First-principles data

Compound; Space group; Case; Functional; Cell volume per atom [Å³/atom]
orthorhombic MnCo; Pmma; 8 GPa; MEAM (force field); 11